formula, symmetry, method, result
PdBa2H, R-3m, GGA-PBEsol, "cell volume V (hexagonal axes, 12 atoms) 341.3 Å³"
Al5PAs3Sb, R3m, PET-OMat-S+D3(BJ) (machine-learned potential), cell volume V (hexagonal axes) 701.7 Å³; number of atoms in the cell 30; volume per atom 23.39 Å³
PbInPd4Mn2, R-3m, GGA-PBEsol, cell volume V (hexagonal axes) 387.8 Å³; number of formula units Z 3
Au3Ag7Sb, P3m1, r²SCAN, cell volume V (11 atoms) 209.2 Å³; volume per atom 19.02 Å³
kesterite SnZnAgCuS4, -, HSE, cell volume V (Z = 2) 346.0 Å³
Pb4SeTe3, P-1, r²SCAN, cell volume V 267.7 Å³; number of atoms in the cell 8
Ga2GeO5, Cmcm, SevenNet-l3i5 (machine-learned potential), cell volume V (32 atoms) 356.8 Å³; volume per atom 11.15 Å³
anti-Ruddlesden-Popper Sr4Sb2O, -, r2SCAN+rVV10, cell volume V 422.9 Å³; number of formula units Z 2